Simulation summary

Bi2Al4O9 (#55), chlorine replacing oxygen (Cl_O), 2d site at (0, 0.5, 0.5)
functional: r²SCAN with HSE06 band edges
remark: further charges may be stable
zero phonon line (hole capture at charge 0): 3.69 eV
relaxation energy (hole capture at charge 0): 0.96 eV
mean phonon energy (hole capture at charge 0): 46 meV
lower bound on the Huang Rhys factor (hole capture at charge 0): 21.1
classical barrier to nonradiative capture (hole capture at charge 0): 1.93 eV
emission peak if radiative (hole capture at charge 0): 2.72 eV

Ba2Hf3O8 (C2/m), Cl on O's site, site 4i at 0.4 0 0.53
functional: r²SCAN with HSE06 band edges
remark: further charges may be stable
zero phonon line (hole capture at charge 0): 4.90 eV
relaxation energy (hole capture at charge 0): 1.26 eV
mean phonon energy (hole capture at charge 0): 56 meV
lower bound on the Huang Rhys factor (hole capture at charge 0): 22.7
classical barrier to nonradiative capture (hole capture at charge 0): 2.63 eV
emission peak if radiative (hole capture at charge 0): 3.64 eV